Simulation summary

## intermetallic Fe₂Pd₂Al (No. 166), on the lattice of Fe2Co2Al
r2SCAN results
magnetic moment: 1.14 Bohr magnetons per atom

## manganese vanadium oxide MnV₂O₅ (No. 63)
r2SCAN results
magnetic moment: 0.00 Bohr magnetons per atom

## ordered Ni₃In₀.₅Al₀.₂₅Ga₀.₂₅ (No. 139), -1.6% biaxial strain in the (001) plane
PBEsol results
magnetic moment: 0.17 Bohr magnetons per atom

## vanadium antimonide VSb (No. 62)
r2SCAN results
magnetic moment: 0.00 Bohr magnetons per atom

## Ti2VIn (P4/mmm)
r2SCAN results
magnetic moment: 0.00 Bohr magnetons per atom

## cesium yttrium iridium silicide CsYIr₄Si₄ (No. 123)
r2SCAN results
magnetic moment: 0.00 Bohr magnetons per atom

## TlCr3O8 (C2/m)
r²SCAN+U results
magnetic moment: 0.00 Bohr magnetons per atom

## intermetallic LiSn (No. 63)
rev-vdW-DF2 results
magnetic moment: 0.00 Bohr magnetons per atom